First-principles data

We ran r2SCAN+rVV10 on PuSr<sub>2</sub>NaTe<sub>4</sub> (P2/m) and found that its average electron effective mass is 13.00 mₑ.
We ran DFT-r2SCAN on MgCu<sub>2</sub>SiSe<sub>4</sub> (Pmn2<sub>1</sub>) and found that its band center of the strongest IR absorption is 415 cm-1, its absolute infrared intensity of the most intense band is 335 km/mol, its sum of infrared (IR) band intensities is 1706 km/mol and its maximum polar LO phonon wavenumber is 433 cm-1.
We ran r2SCAN+rVV10 on a (0001) slab of MgBr<sub>2</sub> (P-3m1) and found that its surface formation energy is 0.10 J m-2.
When BiYTeO<sub>6</sub> (P-31c) is calculated with r2SCAN shifted to the HSE06 gap, the refractive index extrapolated to infinite wavelength is 2.09, the high-frequency relative permittivity is 4.36, the optical constant n at 589 nm is 2.15, the birefringence in the long-wavelength limit is 0.071, the refractive-index anisotropy at 589 nm is 0.070 and the Abbe number is 22.